Calculated properties

lead(II) zirconate (PbZrO3) in P4mm, tetragonal was studied in LAK, where its volume of the unit cell (Z = 1) equals 75.64 Å³. Within r2SCAN+rVV10, Ta2CsS4 in Pnnm, orthorhombic is found to have a unit cell volume of 340.6 Å³, a number of formula units Z of 2 and a volume per atom of 24.33 Å³.